Computed values

When francium zinc phosphide (Fr₄ZnP₂) in No. 166 (lattice fixed to that of Fr₄CdP₂) is calculated with DFT-r2SCAN, the theoretical smallest valence-to-conduction band gap at the same k-point is 0.851 eV. When intermetallic Sc₃Zn in No. 71 is calculated with DFT-r2SCAN (remark: metallic, and in good metals electrons carry most of the heat), the bulk modulus divided by modulus of rigidity is 1.45, the vl is 5.68 km/s, the shear wave velocity is 3.41 km/s, the average sound velocity is 3.77 km/s, the Debye temperature TD is 403 K and the minimum phonon thermal conductivity is 0.90 W/(m·K).